First-principles data

Yb2Ge (space group #225)
functional: PBEsol, Reuss's bound at 300 K
Reuss bulk modulus at 300 K by PBEsol: 42.5 GPa

KTh2Se6 (space group Immm)
functional: PBEsol, Reuss's bound at 300 K
Reuss bulk modulus at 300 K by PBEsol: 32 GPa

C14 MgIr2
functional: PBEsol, Reuss's bound at 300 K
Reuss bulk modulus at 300 K by PBEsol: 210.1 GPa

Y4MgRh6Ge6 (space group #229)
functional: PBEsol, Reuss's bound at 300 K
Reuss bulk modulus at 300 K by PBEsol: 118.2 GPa

AgZnIn4 (space group #97)
functional: PBEsol, Reuss's bound at 300 K
Reuss bulk modulus at 300 K by PBEsol: 51 GPa

Fe3Ni2B4 (space group #71)
functional: PBEsol, Reuss's bound at 300 K
Reuss bulk modulus at 300 K by PBEsol: 226.1 GPa

LaB2C2 (space group #127)
functional: PBEsol, Reuss's bound at 300 K
Reuss bulk modulus at 300 K by PBEsol: 152 GPa

DyWN2 (space group #12)
functional: PBEsol, Reuss's bound at 300 K
Reuss bulk modulus at 300 K by PBEsol: 248 GPa

BaHfN2 (space group #129)
functional: PBEsol, Reuss's bound at 300 K
Reuss bulk modulus at 300 K by PBEsol: 107 GPa

TmHg2Zn (space group #225)
functional: PBEsol, Reuss's bound at 300 K
Reuss bulk modulus at 300 K by PBEsol: 75.5 GPa

KBaOs4P4 (space group #65)
functional: PBEsol, Reuss's bound at 300 K
Reuss bulk modulus at 300 K by PBEsol: 70 GPa

LaMo2Si2B (space group #123)
functional: PBEsol, Reuss's bound at 300 K
Reuss bulk modulus at 300 K by PBEsol: 152.1 GPa

SrB2C6 (space group #42)
functional: PBEsol, Reuss's bound at 300 K
Reuss bulk modulus at 300 K by PBEsol: 92.7 GPa

Ac3Po4 (space group #220)
functional: PBEsol, Reuss's bound at 300 K
Reuss bulk modulus at 300 K by PBEsol: 46.2 GPa

LaYB4C4 (space group #83)
functional: PBEsol, Reuss's bound at 300 K
Reuss bulk modulus at 300 K by PBEsol: 150.7 GPa

K2Mo3As3 (space group #187)
functional: PBEsol, Reuss's bound at 300 K
Reuss bulk modulus at 300 K by PBEsol: 30.3 GPa

BaSi6 (space group #63)
functional: PBEsol, Reuss's bound at 300 K
Reuss bulk modulus at 300 K by PBEsol: 75 GPa

MgPd3H (space group #221)
functional: PBEsol, Reuss's bound at 300 K
Reuss bulk modulus at 300 K by PBEsol: 141 GPa

YBS3 (space group #33)
functional: PBEsol, Reuss's bound at 300 K
Reuss bulk modulus at 300 K by PBEsol: 58.3 GPa

Ta2CAs (space group P63/mmc)
functional: PBEsol, Reuss's bound at 300 K
Reuss bulk modulus at 300 K by PBEsol: 228 GPa